Se4 Ta5 V1 (Cmmm) | PBEsol+DMFT | electronic specific-heat coefficient γ: 8.77 mJ/(mol K²)
barium tetragermanate-type BaSi4O9 (P321) | DFT (r2SCAN) | heat capacity at constant volume (50 K): 25 J/(mol K) | heat capacity at constant volume (100 K): 71 J/(mol K) | heat capacity at constant volume (200 K): 154 J/(mol K) | heat capacity at constant volume (298 K): 214 J/(mol K) | heat capacity at constant volume (600 K): 298 J/(mol K) | heat capacity at constant volume (1000 K): 329 J/(mol K)
Nb1 Pd1 Ta2 (P4/mmm) | DFT (r2SCAN) | E_hull: 83 meV/atom | crystal binding energy relative to isolated atoms: 6.74 eV atom⁻¹ | density of states at the Fermi level: 0.93 per eV per atom | band value of the electronic specific heat coefficient: 8.80 mJ/(mol K²) | density: 13.54 g/cc | SOC-corrected formation energy: -0.127 eV atom⁻¹
Ag2 B1 S4 Sr1 (I-42m) | DFT (r2SCAN) | E_hull: 3 meV/atom | crystal binding energy relative to isolated atoms: 4.04 eV atom⁻¹ | density of states at the Fermi level: 0.38 per eV per atom | band value of the electronic specific heat coefficient: 7.20 mJ/(mol K²) | density: 4.70 g/cc
Ag1 Al1 (Pmma) | DFT (r2SCAN) | average linear CTE at 300 K: 20.17 ×10⁻⁶ K⁻¹ | average Grüneisen parameter at 300 K: 2.541 | C_p(300 K): 49.62 J/(mol K) | entropy at 298.15 K: 72.34 J/(mol K)
Co3 Ni3 Pt1 (P6_3/m) | DFT (r2SCAN) | E_hull: 44 meV/atom | crystal binding energy relative to isolated atoms: 4.86 eV atom⁻¹ | density of states at the Fermi level: 0.89 per eV per atom | band value of the electronic specific heat coefficient: 14.63 mJ/(mol K²) | density: 11.36 g/cc | SOC-corrected formation energy: -0.029 eV atom⁻¹
Co1 Se4 V2 (C2/m) | PBEsol+DMFT | electronic specific-heat coefficient γ: 27.363 mJ/(mol K²)
Ba1 Ga1 Ge1 Pt2 (I4mm) | DFT (r2SCAN) | E_hull: 89 meV/atom | crystal binding energy relative to isolated atoms: 4.83 eV atom⁻¹ | density of states at the Fermi level: 0.46 per eV per atom | band value of the electronic specific heat coefficient: 5.45 mJ/(mol K²) | density: 10.07 g/cc | SOC-corrected formation energy: -0.780 eV atom⁻¹
TiNb2Mn3 (P4/mmm) | DFT (r2SCAN) | crystal binding energy relative to isolated atoms: 4.57 eV atom⁻¹ | density of states at the Fermi level: 0.52 per eV per atom | band value of the electronic specific heat coefficient: 7.32 mJ/(mol K²) | density: 7.96 g/cc
Mg1 Sc1 Ti1 (P4/nmm) | DFT (r2SCAN) | E_hull: 54 meV/atom | crystal binding energy relative to isolated atoms: 3.45 eV atom⁻¹ | density of states at the Fermi level: 0.77 per eV per atom | band value of the electronic specific heat coefficient: 5.46 mJ/(mol K²) | density: 3.02 g/cc
Ir3 P1 Y1 (I4mm) | DFT (r2SCAN) | E_hull: 0.0 meV/atom | crystal binding energy relative to isolated atoms: 6.66 eV atom⁻¹ | density of states at the Fermi level: 0.51 per eV per atom | band value of the electronic specific heat coefficient: 5.95 mJ/(mol K²) | density: 13.96 g/cc | SOC-corrected formation energy: -0.868 eV atom⁻¹
Si2 Sn1 (C2/m) | DFT (PBEsol) | lowest zone-center optical phonon frequency (negative if imaginary): 66.24 1/cm | average linear CTE at 300 K: 3.062 ×10⁻⁶ K⁻¹ | average Grüneisen parameter at 300 K: 0.442 | C_p(300 K): 64.92 J/(mol K) | entropy at 298.15 K: 83.67 J/(mol K)
Se4 V1 W1 (Cmm2), using the WMoSe4 cell parameters | PBEsol+DMFT | electronic specific-heat coefficient γ: 9.480 mJ/(mol K²)
Ge6 Ta2 Ti1 (C222) | PBEsol+DMFT | electronic specific-heat coefficient γ: 5.283 mJ/(mol K²)
Ir1 Mn5 V6 (Immm) | DFT (r2SCAN) | E_hull: 33 meV/atom | crystal binding energy relative to isolated atoms: 4.56 eV atom⁻¹ | density of states at the Fermi level: 0.53 per eV per atom | band value of the electronic specific heat coefficient: 14.9 mJ/(mol K²) | density: 7.89 g/cc | SOC-corrected formation energy: -0.283 eV atom⁻¹
Al1 Ba1 Ga1 (P4/nmm) | DFT (r2SCAN) | E_hull: 0.0 meV/atom | crystal binding energy relative to isolated atoms: 3.28 eV atom⁻¹ | density of states at the Fermi level: 0.16 per eV per atom | band value of the electronic specific heat coefficient: 1.11 mJ/(mol K²) | density: 4.64 g/cc
B1 Ca2 H1 N2 (Pnma) | DFT (r2SCAN) | heat capacity at constant volume (50 K): 12.6 J/(mol K) | heat capacity at constant volume (100 K): 42.0 J/(mol K) | heat capacity at constant volume (200 K): 78.0 J/(mol K) | heat capacity at constant volume (298 K): 98.4 J/(mol K) | heat capacity at constant volume (600 K): 127.8 J/(mol K) | heat capacity at constant volume (1000 K): 139.8 J/(mol K)
Ag1 Au1 Ti2 (P4mm) | DFT (r2SCAN) | E_hull: 54 meV/atom | crystal binding energy relative to isolated atoms: 4.17 eV atom⁻¹ | density of states at the Fermi level: 0.50 per eV per atom | band value of the electronic specific heat coefficient: 4.72 mJ/(mol K²) | density: 9.89 g/cc | SOC-corrected formation energy: -0.274 eV atom⁻¹
ordered Mg0.25Cd0.25Zn0.5Te (I-42m) | r2SCAN+rVV10, quasi-harmonic to first order, at constant pressure, with the electrons' part, if any | heat capacity at constant pressure at 300 K (r2SCAN): 48.2 J/(mol K)
Fe4 V3 (I4/mmm), +2% (001) biaxial strain | PBEsol+DMFT | electronic specific-heat coefficient γ: 119.70 mJ/(mol K²)
Ba3 Rh2 (R-3) | DFT (r2SCAN) | E_hull: 63 meV/atom | crystal binding energy relative to isolated atoms: 3.56 eV atom⁻¹ | density of states at the Fermi level: 0.47 per eV per atom | band value of the electronic specific heat coefficient: 5.50 mJ/(mol K²) | density: 6.32 g/cc
amorphous As22Se61Te17 | r2SCAN+rVV10 (remark: a learned potential made the glass) | vibrational entropy at 300 K: 5.35 k_B per atom | ZPVE: 23.5 meV/atom
Ag1 Br6 Ir1 (C2/m) | r2SCAN+rVV10 | E_hull: 69 meV/atom | crystal binding energy relative to isolated atoms: 2.70 eV atom⁻¹ | density of states at the Fermi level: 0.51 per eV per atom | band value of the electronic specific heat coefficient: 9.52 mJ/(mol K²) | density: 5.47 g/cc | SOC-corrected formation energy: -0.250 eV atom⁻¹
chalcopyrite CuGaSe2 (I-42d), under 2 GPa pressure | PET-OMAD-S (machine-learned potential) | lowest zone-center optical phonon frequency (negative if imaginary): 55.92 1/cm | average linear CTE at 300 K: 6.465 ×10⁻⁶ K⁻¹ | average Grüneisen parameter at 300 K: 0.799 | C_p(300 K): 94.56 J/(mol K) | entropy at 298.15 K: 145.36 J/(mol K); vs lab value: CuGaSe2 (chalcopyrite, I-42d) at ambient pressure: linear thermal expansion coefficient 13 10⁻⁶/K (along a)
La2 Pt2 Sb1 (P4/mbm) | DFT (r2SCAN) | E_hull: 65 meV/atom | crystal binding energy relative to isolated atoms: 5.60 eV atom⁻¹ | density of states at the Fermi level: 0.59 per eV per atom | band value of the electronic specific heat coefficient: 7.00 mJ/(mol K²) | density: 10.58 g/cc | SOC-corrected formation energy: -1.212 eV atom⁻¹
Er3Co2Zn (P4/mmm) | PBEsol+DMFT | electronic specific-heat coefficient γ: 16.230 mJ/(mol K²)
H3 Hf1 Mn3 Si1 Ti1 (R3m), double counting: fixed, bands: r2scan, kelvin: 600 | r2SCAN+DMFT at 600 K with a fixed double counting | magnetic-ion character at the poorer band edge in DMFT, set to 0 if gapless or if a wide band determines the gap: 0.00 % | electronic heat capacity coefficient by DMFT: 51.3 mJ/(mol K²)
Ir1 Pt2 Zn3 Zr3 (P-62m) | DFT (r2SCAN) | E_hull: 65 meV/atom | crystal binding energy relative to isolated atoms: 5.26 eV atom⁻¹ | density of states at the Fermi level: 0.64 per eV per atom | band value of the electronic specific heat coefficient: 13.50 mJ/(mol K²) | density: 11.31 g/cc | SOC-corrected formation energy: -0.812 eV atom⁻¹
Ir1 Rh2 V3 (Cmmm) | DFT (r2SCAN) | E_hull: 40 meV/atom | crystal binding energy relative to isolated atoms: 5.80 eV atom⁻¹ | density of states at the Fermi level: 0.85 per eV per atom | band value of the electronic specific heat coefficient: 12.06 mJ/(mol K²) | density: 11.2 g/cc | SOC-corrected formation energy: -0.465 eV atom⁻¹
ordered Rb0.5K0.5InPb (P4mm) | DFT (r2SCAN) | E_hull: 2 meV/atom | crystal binding energy relative to isolated atoms: 2.31 eV atom⁻¹ | density of states at the Fermi level: 0.21 per eV per atom | band value of the electronic specific heat coefficient: 1.44 mJ/(mol K²) | density: 5.84 g/cc | SOC-corrected formation energy: -0.329 eV atom⁻¹
B2 Co1 Cr2 (P4/mbm) | DFT (r2SCAN) | E_hull: 25 meV/atom | crystal binding energy relative to isolated atoms: 5.13 eV atom⁻¹ | density of states at the Fermi level: 0.47 per eV per atom | band value of the electronic specific heat coefficient: 5.55 mJ/(mol K²) | density: 6.84 g/cc
SmB3O6 (C2/c) | DFT (r2SCAN) | heat capacity at constant volume (50 K): 18 J/(mol K) | heat capacity at constant volume (100 K): 54 J/(mol K) | heat capacity at constant volume (200 K): 104 J/(mol K) | heat capacity at constant volume (298 K): 141 J/(mol K) | heat capacity at constant volume (600 K): 202 J/(mol K) | heat capacity at constant volume (1000 K): 229 J/(mol K)